First-principles data

Formula, Symmetry, Functional, Birefringence, Refractive index, lab value
LiHoMgWN4, P21/c, "r²SCAN, of the electrons alone, at long wavelengths", 0.164, 2.274, -
SbP3O9, #9, "r²SCAN, of the electrons alone, at long wavelengths", 0.062, 1.647, -
TiGaLaPbO6, #146, "r²SCANh, of the electrons alone, at long wavelengths", 0.018, 2.343, -
Al2GaSb3, #9, "r²SCANh, of the electrons alone, at long wavelengths", 0.005, 3.291, -
Lu2Ge2O7, #43, "r²SCANh, of the electrons alone, at long wavelengths", 0.031, 1.809, -
Ga2Sr3O6, #139, "HSE06, of the electrons alone, at long wavelengths", 0.060, 1.887, -
VZn2BiO6, #2, "r²SCAN, of the electrons alone, at long wavelengths", 0.070, 2.145, -
Cu3Al13O26H10, R-3m, "r²SCAN, of the electrons alone, at long wavelengths", 0.064, 1.873, -
K2SbO2(PO4), Pnma, "r²SCAN, of the electrons alone, at long wavelengths", 0.122, 1.611, -
Ti2BiNaO2F8, #5, "r²SCANh, of the electrons alone, at long wavelengths", 0.283, 1.733, -
MgSb2O6, P42/mnm, "r²SCANh, of the electrons alone, at long wavelengths", 0.080, 1.908, "refractive index = 1.885 (bystromite, at 589 nm)"
KHI2, #140, "r²SCANh, of the electrons alone, at long wavelengths", 0.262, 1.811, -